CrTeCl (space group P3m1)
functional: r2SCAN+rVV10
unit cell volume (Z = 1): 74.19 Å³
volume per atom: 24.73 Å³

Zr₄C₂PO (space group R3̄m)
functional: DFT-PBEsol
unit cell volume (hexagonal axes, Z = 3): 330.1 Å³

RbAuS2 (space group P4/mbm)
functional: DFT-PBEsol
unit cell volume (Z = 2): 208.3 Å³
volume per atom: 26.03 Å³

Cd₂Mn₅Fe₂S₁₀ (space group P1)
functional: r2SCAN+rVV10
unit-cell volume (Z = 1): 413.1 Å³

Ag5Al (space group C2/m)
functional: MACE-MPA-0 (machine-learned potential)
unit cell volume: 209.8 Å³
number of atoms in the cell: 12
volume per atom: 17.48 Å³

ordered Ba₀.₅Sr₀.₅ZrO₃ (space group Amm2)
functional: DFT-PBE
volume of the unit cell (20 atoms): 297.0 Å³

CoNi4 (space group I4/m)
functional: DFT-PBEsol
unit cell volume: 103.6 Å³
number of formula units Z: 2

Pt₂Te₃ (space group R3̄m)
functional: DFT-PBE
unit-cell volume (hexagonal axes, 30 atoms): 749.4 Å³
volume per atom: 24.98 Å³

AlSiP (space group P3m1)
functional: SCAN+rVV10
cell volume (Z = 2): 121.8 Å³
volume per atom: 20.30 Å³

Ca2RuH6 (space group Fm-3m)
functional: DFT (r2SCAN)
conventional cell volume: 370.8 Å³
number of atoms in the cell: 36

TaCo4Cu (space group F-43m)
functional: EAM (force field)
unit cell volume (Z = 4): 297.2 Å³

SrAg₄In (space group F4̄3m)
functional: DFT (r2SCAN)
cell volume V: 514.3 Å³
number of formula units Z: 4
volume per atom: 21.43 Å³